First-principles data

Formula  Space group  Method  Remark  Result
GaIn₃O₆  R3  PET-MAD-S 1.6 (machine-learned potential)  -  unit cell volume (hexagonal axes) 356.3 Å³; number of formula units Z 3
ZnHfO3  R3c  MACE-MPA-0 (machine-learned potential)  doubtful  unit-cell volume (hexagonal axes, Z = 6) 361.9 Å³